DFT results

crystal  space group  functional  highest phonon frequency calculated with r2SCAN [1/cm]  lattice vibrational entropy (r2SCAN, T = 298 K) [J/(mol K)]  wavenumber of the largest imaginary mode at the r²SCAN level (written as negative, 0 if absent) [1/cm]  1D u_rms(Te) at 0 K (r2SCAN) [Å]  mean vibration frequency of tellurium atoms with the r²SCAN meta-GGA [1/cm]  r²SCAN average force constant of tellurium [N/m]
NaGaTe2  I4/mcm  r²SCAN+rVV10, harmonic  240  176.4  0  0.0429  96  89